Computed values

At the r²SCAN+rVV10 level, Sc5O2 (C2/m, #12) shows a unit cell volume of 235.9 Å³, a number of formula units Z of 2 and a volume per atom of 16.85 Å³. According to PET-OMAD-S (machine-learned potential), Pb3Si5 (Amm2, #38) has a unit cell volume of 424.6 Å³ and a number of formula units Z of 2. According to r2SCAN, T2-MgAl2C2 has a unit-cell volume (Z = 1) of 57.00 Å³. According to LDA, Si3C (R3m, #160) has a cell volume V (hexagonal axes, 12 atoms) of 167.6 Å³. At the PBEsol level, LiTiO2 (I41/amd, #141) shows a unit cell volume of 135.5 Å³ and a number of formula units Z of 4. According to r²SCAN+rVV10, LiCo2GaO4 (C2/m) has a cell volume V (16 atoms) of 152.9 Å³. According to PBEsol, HfSn3O8 (P2) has a unit cell volume (12 atoms) of 143.9 Å³. According to PET-OMat-S (machine-learned potential), Ti2Ag3 (Cmcm) has a cell volume (20 atoms) of 345.2 Å³. At the PET-OMat-S (machine-learned potential) level, AlGaBN3 (Pm, #6) shows a unit cell volume (12 atoms) of 111.5 Å³. According to HSE06+D3, monoclinic germanium phosphide has a volume of the unit cell (Z = 12) of 461.5 Å³. At the SevenNet-l3i5 (machine-learned potential) level, rhombohedral Cr2Se3 (R-3) shows a unit cell volume (hexagonal axes, Z = 6) of 616.8 Å³. According to PET-OMat-S (machine-learned potential), L12 TiPd3 (Pm-3m) has a unit cell volume (4 atoms) of 60.36 Å³. At the PBEsol level, InGaAlBSb4 (Pm, #6) shows a volume of the conventional unit cell (Z = 1) of 217.7 Å³. According to r2SCAN, ZrPb (Cmcm, #63) has a cell volume V (Z = 4) of 198.7 Å³. According to PBEsol, Pb2TeS (Pmmm) has a volume of the conventional unit cell of 355.0 Å³ and a number of formula units Z of 3. At the PET-OMat-S (machine-learned potential) level, strontium metaniobate (P4/mmm, #123) shows a unit cell volume (Z = 1) of 128.9 Å³. According to r2SCAN, TiCo2NiSi2 (Pmn21, #31) has a unit cell volume of 142.3 Å³ and a number of formula units Z of 2. According to PBEsol, cubic strontium fluoride (Fm-3m, #225) has a unit cell volume of 191.9 Å³ and a number of formula units Z of 4. At the PBEsol+D3(BJ) level, cubic CsO4Cl (F-43m, #216) shows a volume of the conventional unit cell of 457.7 Å³ and a number of formula units Z of 4. At the LDA level, CdHg2ZnS4 (P3m1) shows a unit-cell volume of 182.7 Å³ and a number of atoms in the cell of 8. According to r2SCAN, HfRuIrTl (F-43m, #216) has a unit cell volume of 272.7 Å³, a number of formula units Z of 4 and a volume per atom of 17.04 Å³. At the HISS level, FePdNi (P-6m2, #187) shows a volume of the conventional unit cell of 40.15 Å³ and a number of atoms in the cell of 3. At the r²SCAN+rVV10 level, Te2S (C2) shows a volume of the unit cell (12 atoms) of 366.5 Å³. At the PET-OMat-S (machine-learned potential) level, CrMn2Co (Fm-3m, #225) shows a unit-cell volume of 191.9 Å³ and a number of atoms in the cell of 16.